First-principles data

WMo2NiB3 (space group Cmcm) by r2SCAN → C11 553 GPa, C12 244 GPa, C13 208 GPa, C22 565 GPa, C23 175 GPa, C33 590 GPa
Mn4FeRh5 (space group P4/mmm) by r2SCAN → C11 293 GPa, C12 143 GPa, C13 139 GPa, C33 283 GPa, C44 108 GPa, C66 104 GPa